1. α-Bi2O2(SeO3): r2SCAN+rVV10 shifted to the HSE06 gap static refractive index n(0) 2.18, ε∞ 4.75, n at 589 nm 2.25, Δn(λ → ∞) 0.065, Δn(589 nm) 0.074, Abbe no. 23
2. In4As3P in P-43m, (100) surface: r2SCAN+rVV10 surface energy γ 0.91 J m⁻²
3. La3Cu3Sb4 in I-43d, cubic: r2SCAN + SOC (remark: The undoped crystal's own electrons and holes change the coefficient by 10 μV/K or more up to 10¹⁹ per cm³ at 600 K and up to 10²⁰ at 900 K, and the second set's often at heavier doping and lower temperature too. Those values, of which some even have their sign reversed, hang on the gap, and on giving electrons and holes the same relaxation time. r2SCAN usually makes a gap too narrow. HSE06 gives these bands a gap of 0.40 eV) 300 K intrinsic carrier concentration 4.8e+16 per cm³, 600 K intrinsic carrier concentration 2.9e+18 per cm³, 900 K intrinsic carrier concentration 1.5e+19 per cm³
4. Na2MnNpTe4 in P2/m, monoclinic, 237Np Mössbauer spectrum: r2SCAN+rVV10 neptunium isomer shift referenced to NpAl2 12 mm/s
5. CaMg9Ag3 in C2/m: r2SCAN elastic stiffness constant C44 38.5 GPa, elastic stiffness constant C55 16.0 GPa, elastic stiffness constant C66 20.3 GPa, elastic stiffness constant C15 0.4 GPa, elastic stiffness constant C25 -5.4 GPa, elastic stiffness constant C35 0.2 GPa
6. SmSF in P4/nmm, tetragonal, (1 0 0) surface, SmSF-terminated, with SmSF beneath: r2SCAN surface energy γ 0.96 J m⁻²
7. Y3Ru4Si12 in Cmce, orthorhombic: PBEsol SC gap 0.23 meV, spread in the pairing gap Δ 39 %, London length λL 120 nm, coherence length ξ 190 nm, electronic specific heat coefficient γ including electron-phonon enhancement 16 mJ/(K² mol of formula units), spin-summed Fermi-level DOS 0.23 per eV per atom
8. Ag3CuCl8 in C2/m, monoclinic: r2SCAN+U+rVV10 mass density 3.98 g/cm³
9. paraelectric SrBi2Ta2O9 in I4/mmm, tetragonal, electrons in the conduction band: HSE06 + SOC thermopower at 600 K for a doping level of 1e+18 cm⁻³ -618 μV/K, thermopower at 600 K for a doping level of 1e+19 cm⁻³ -420 μV/K, thermopower at 600 K for a doping level of 1e+20 cm⁻³ -226 μV/K, thermopower at 600 K for a doping level of 1e+21 cm⁻³ -52 μV/K
10. antifluorite Mg2Si(111)/tetragonal Zn3P2(101) heterojunction: r2SCAN+rVV10 with HSE06 band edges valence band offset ΔEv (positive if lower in Zn3P2) -0.21 eV, conduction band offset ΔEc (positive if lower in Zn3P2) -0.85 eV
11. NbMoS4 in R3m, rhombohedral: r2SCAN density of states within about 0.2 eV of the Fermi energy 0.440 states/eV per atom
12. KZrF5 in Immm, orthorhombic, -1% biaxial strain in the (001) plane: PBEsol lowest optical phonon frequency at Γ (imaginary shown as negative) 32.18 1/cm, average high-frequency dielectric constant 1.951, orientationally averaged refractive index in the long-wavelength limit 1.397
13. Sr2TeSe2 in I4/mmm, tetragonal, at 3 GPa: vdW-DF-cx conduction-band effective mass 0.27 mₑ
14. SrMg2Pt in R3m, rhombohedral, Au_Pt center, 1 in 8: BEEF-vdW density of states within about 0.4 eV of the Fermi energy 0.575 states/eV per atom
15. La2Ru3B5 in C2, monoclinic: r2SCAN G-modulus 70.3 GPa, Young's modulus 184 GPa, Poisson's ratio ν 0.31, mass density 7.30 g/cm³, K 156 GPa, universal anisotropy index A^U 0.98
16. Na2Mg2FeH8 in Pbam, holes: r2SCAN + SOC (remark: The holes are so heavy that they may hop rather than move in bands, which the calculation assumes) thermopower at 300 K for a doping level of 1e+18 cm⁻³ 765 μV/K, thermopower at 300 K for a doping level of 1e+19 cm⁻³ 567 μV/K, thermopower at 300 K for a doping level of 1e+20 cm⁻³ 369 μV/K, thermopower at 300 K for a doping level of 1e+21 cm⁻³ 177 μV/K
17. NbCrAl in Amm2: r2SCAN density of states at the Fermi level 0.46 per eV per atom
18. omeiite (OsAs2) in Pnnm: HSE06 calculated minimum direct band gap 1.59 eV
19. MgYPt4 in F-43m, cubic, on the lattice of MgYNi4: HSEsol density of states within about 0.2 eV of the Fermi energy 0.308 states/eV per atom
20. Y6Ru5Ga in Immm, orthorhombic: r2SCAN dip position in the reflection spectrum 460 nm, dip reflectance 38 %
21. CuAlTeSe in I2_12_12_1, orthorhombic: DD-r2SCANH with spin-orbit coupling energy by which the lowest direct gap exceeds the band gap with the DD-r2SCANH functional 0.00 eV
22. TiPdSn in P6_3/mmc, hexagonal: HSE06 calculated bandgap energy 0.00 eV
23. SrLa5Se8 in I-4: r2SCAN+rVV10 product of resistivity and electron mean free path along the least favourable axis 47.8 ×10⁻¹⁶ Ω m²
24. VFeRu2 in Fm-3m: r2SCAN d ln M/d ln V 0.40, K 254 GPa